Ti3Hf4C3N4 (I4mm, #107) by PET-OMat-S (machine-learned potential) → volume of the unit cell (Z = 2) 315.6 Å³
CaGeN2 (R-3m, #166) by r²SCAN → volume of the unit cell (hexagonal axes, Z = 3) 134.6 Å³
Ga2Ca (P6/mmm, #191) by DFT-LDA → volume of the unit cell 61.68 Å³, number of formula units Z 1
Ga4TiHf3Sb4 (I4mm, #107) by OFR2 → volume of the unit cell 486.7 Å³, number of formula units Z 2
RbCuGaF6 (P312) by r²SCAN → volume of the unit cell 145.0 Å³, number of formula units Z 1
MgBi6O12 (R-3, #148) by r²SCAN → volume of the unit cell (hexagonal axes) 835.6 Å³, number of formula units Z 3
Al7Ti3C2 (P-3m1, #164) by r²SCAN → volume of the unit cell (Z = 1) 176.5 Å³, volume per atom 14.71 Å³
HfZrAl (Pm) by HISS → volume of the unit cell 124.8 Å³, number of formula units Z 2
Li2NaF3 (Immm, #71) by GGA-PBEsol → volume of the unit cell 119.4 Å³, number of formula units Z 2
Hg2CuNi11Ta6 (P4mm, #99) by r²SCAN → volume of the unit cell 276.4 Å³, number of formula units Z 1
Cd4SSeTe2 (Cm) by r2SCAN+D3(BJ)-ATM → volume of the unit cell 489.4 Å³, number of atoms in the cell 16
Ir2Mg2B (Immm, #71) by r²SCAN → volume of the unit cell 144.5 Å³, number of atoms in the cell 10
Na2PuCl6 (C2/m) by HSE → volume of the unit cell 577.5 Å³, number of formula units Z 2
AlIn3S6 (R3, #146) by DFT-LDA → volume of the unit cell (hexagonal axes) 606.7 Å³, number of formula units Z 3, volume per atom 20.22 Å³
MgZnS2 (R-3m) by N12 → volume of the unit cell (hexagonal axes, 12 atoms) 266.8 Å³
Au2NaK3As2 (Pm, #6) by r2SCAN+rVV10 → volume of the unit cell 217.5 Å³, number of formula units Z 1
TiW2Cu (P4mm) by DFT-LDA → volume of the unit cell 57.43 Å³, number of formula units Z 1
zircon-type ScPO4 by r2SCAN+rVV10 → volume of the unit cell (24 atoms) 249.6 Å³
AlGa2N2P (Imm2, #44) by r²SCAN → volume of the unit cell 164.6 Å³, number of formula units Z 2
AuNiMn2Sb2 (R3m, #160) by r²SCAN → volume of the unit cell (hexagonal axes, 18 atoms) 350.6 Å³
MnZr2Si2 (P4/mbm, #127) by r²SCAN → volume of the unit cell (Z = 2) 170.7 Å³
BaSrHfTiO6 (F-43m) by GGA-PBEsol → volume of the unit cell (40 atoms) 525.0 Å³
SbSO (I4/mmm) by r2SCAN+D3(BJ)-ATM → volume of the unit cell 207.0 Å³, number of atoms in the cell 12
NbAsP (P-1) by HSE → volume of the unit cell 101.2 Å³, number of formula units Z 2